Rh (111)–LaGaO₃ (010) (orthorhombic perovskite structure) interface | r2SCAN+rVV10 | separation between the metal and substrate slabs: 1.84 Å
Fe₃Al₂Si₄ (No. 63) | r2SCAN + spin-orbit coupling (remark: The undoped crystal's own electrons and holes change the coefficient by 10 μV/K or more up to 10²¹ per cm³ at 300 K, up to 10²¹ at 600 K and up to 10²¹ at 900 K, and the second set's often at heavier doping and lower temperature too. Those values hang on the overlap, and on giving electrons and holes the same relaxation time) | Seebeck tensor component S_aa at 300 K without doping: -1 uV/K | Seebeck tensor component S_aa at 600 K without doping: 1 uV/K | Seebeck tensor component S_aa at 900 K without doping: 5 uV/K | undoped thermopower at 300 K with ∇T along b: 14 uV/K | undoped thermopower at 600 K with ∇T along b: 21 uV/K | undoped thermopower at 900 K with ∇T along b: 23 uV/K
Ca₄SmO(BO₃)₃ (No. 8) | r2SCAN | elastic tensor component C46: 0.1 GPa
Sr4SnP (P4/mmm) | r2SCAN | cell volume per atom: 37.0 A^3/atom
KCo₃Ru₄O₁₂ (No. 204) | r2SCAN | shear modulus: 88 GPa | elastic modulus: 233 GPa
SrRuO₃ (No. 12), at 600 K | r2SCAN | grain-interior phonon thermal conductivity parallel to a at 100 nm grain size: 2.2 W/mK | lattice thermal conductivity along the b axis within a single 100 nm grain: 7.1 W/mK | phonon thermal conductivity in the c direction inside one 100 nm grain: 2.7 W/mK
Bi₂Sn₃Te₂S₄ (No. 166) | r2SCAN + spin-orbit coupling (remark: The undoped crystal's own electrons and holes change the coefficient by 10 μV/K or more up to 10¹⁹ per cm³ at 300 K, up to 10²⁰ at 600 K and up to 10²⁰ at 900 K, and the second set's often at heavier doping and lower temperature too. Those values hang on the gap, and on giving electrons and holes the same relaxation time. r2SCAN usually makes a gap too narrow. HSE06 gives these bands a gap of 0.12 eV) | intrinsic electron or hole concentration at 300 K: 3.7e+18 per cm³ | intrinsic electron or hole concentration at 600 K: 1.8e+19 per cm³ | intrinsic electron or hole concentration at 900 K: 4.6e+19 per cm³
Y₂RhIr₃Ge₄ (No. 115), 193Ir Mössbauer spectrum | r2SCAN | mean IS (vs. metallic Ir): 0.45 mm/s
Rb₂Mg₅As₄ (No. 63), C-on-As substitution, site 8g at 0.16 0.75 0.25 | r2SCAN+rVV10 with HSE06 band edges (remark: further charges may be stable) | transition level ε(-/0) measured from the VBM: 0.69 eV | transition level ε(-/0) measured down from the CBM: 1.41 eV
HfNi₂Si₂ (No. 139), (100) surface, 7.4 Å film | PBEsol | density of electronic states g(E) within roughly 0.2 eV on either side of the Fermi level: 0.824 states/eV per atom
ReIrAl4 (F222) | r2SCAN | shear modulus: 118.6 GPa | elastic modulus: 296 GPa
TiSbTe₄ (No. 12) | r2SCAN+rVV10 | magnitude of the Sb quadrupole coupling constant: 68.3 MHz | frequency of the uppermost Sb NQR line: 18.7 MHz
F-43m CdSe(110) on Ia-3 Gd2O3(110) | r2SCAN+rVV10 with HSE06 band edges (remark: 4f levels left out) | valence band offset (CdSe relative to Gd₂O₃): 1.73 eV | conduction band offset (CdSe relative to Gd₂O₃): -2.27 eV
Ni₂Cu (No. 164) | r2SCAN + spin-orbit coupling | orbital magnetic moment of nickel with spins along c: 0.049 μ_B | m_L(Ni) with spins along the a direction: 0.050 μ_B
SrCuAs (10-12) deposited on ScF₃ (110) | r2SCAN+rVV10 with HSE06 band edges | valence band offset (SrCuAs relative to ScF₃): 7.39 eV | conduction band offset (SrCuAs relative to ScF₃): -0.874 eV
Ag₄Cu₃F₁₀ (No. 139) | r2SCAN | shear modulus: 13.7 GPa | elastic modulus: 39.1 GPa | Poisson's ratio ν: 0.43 | ρ: 6.21 g cm⁻³ | bulk modulus B: 88.7 GPa | universal anisotropy index A^U: 2.1
HfIr5In4 (P4/mmm) | vdW-DF-C09 | computed band gap: 0.00 eV
P213 RhSi(100) on Fm-3m YN(100) | r2SCAN+rVV10 (remark: this method failed a lab check: work of separation) | ideal work of separation (W_sep): 2.24 J/m2
ScPd₅Sn (No. 123) | r2SCAN | R at λ = 450 nm: 56 % | R at λ = 550 nm: 61 % | R at λ = 633 nm: 62 % | R at λ = 650 nm: 62 %
Ag₄P₃ (No. 2) | r2SCAN+rVV10 | formation energy from the elements: 0.01 eV/atom
Ni5PtSn2 (I4/mmm) | r2SCAN | imaginary part of the interband dielectric function at 0.5 eV: 35 | imaginary part of the interband dielectric function at 0.75 eV: 68 | imaginary part of the interband dielectric function at 1 eV: 74 | imaginary part of the interband dielectric function at 1.25 eV: 64 | imaginary part of the interband dielectric function at 1.5 eV: 46 | imaginary part of the interband dielectric function at 2 eV: 23
Sr₂LaAgF₈ (No. 139) | r2SCAN (remark: doubtful) | harmonic mean of the directional hole effective masses: 7.483 m_e
Sr₃Pd₄Al₄ (No. 71) | r2SCAN | elastic tensor component C11: 124 GPa | elastic tensor component C12: 71.6 GPa | elastic tensor component C13: 45.5 GPa | elastic tensor component C22: 108 GPa | elastic tensor component C23: 39.7 GPa | elastic tensor component C33: 129 GPa
F-43m InSb(110) on R-3m NaHoS2(10-14) | r2SCAN+rVV10 with HSE06 band edges (remark: 4f levels left out) | valence band offset (InSb relative to NaHoS₂): 1.50 eV | conduction band offset (InSb relative to NaHoS₂): -1.52 eV
RbLiCd₃O₄ (No. 8) | r2SCAN | Li–O nearest-neighbor distance: 1.95 Å | Cd–O nearest-neighbor distance: 2.14 Å | Rb–O nearest-neighbor distance: 2.90 Å
Y2In3NpTe6 (C2/m) | r2SCAN+rVV10 | cell volume per atom: 33.8 A^3/atom
Sc0.875Bi0.125VO4 (I41/amd), random alloy | HSE06 | computed fundamental gap including spin–orbit effects: 3.74 eV
TlNpWO₆ (No. 12) | r2SCAN | formation energy relative to the convex hull: 73 meV atom⁻¹ | cohesive energy: 5.93 eV/atom | ρ: 7.61 g cm⁻³ | formation energy with SOC: -2.426 eV/atom
Rb₃Li₂HgF₈ (No. 164) | r2SCAN | average net Bader charge per Rb atom: 0.91 e | average net Bader charge per Li atom: 0.90 e | average net Bader charge per Hg atom: 1.48 e | average net Bader charge per F atom: -0.75 e
non-crystalline IZO (Zn:In = 74:26) | r2SCAN+rVV10 (remark: a learned potential made the glass) | Cahill–Pohl κ_min at 300 K: 0.91 W/mK | high-temperature limit of the Cahill-Pohl minimum thermal conductivity: 1.0 W/mK | v_L: 4.99 km/s | shear wave speed: 2.41 km/s
Ba₂MgIn₃Al₄ (No. 115) | r2SCAN | real part of the dielectric constant at a wavelength of 633 nm: 0.24 | imaginary part of the dielectric constant at a wavelength of 633 nm: 32
In2GaTe2Se (Imm2), (100) surface, 4.2 Å film | PBEsol | WF: 4.81 eV